{"formula": "V2B3(111) on a dicalcium germanide (001) substrate", "xc": "r²SCAN+rVV10 with HSE06 band edges", "remark": "this method failed a lab check: a barrier's change between two metals on one substrate", "electron barrier height [eV]": 0.71, "hole barrier height [eV]": -0.01}
{"formula": "Sn3In4AuBa2", "sg": "P-4m2, #115", "xc": "r2SCAN", "mean atomic volume [A^3/atom]": 30}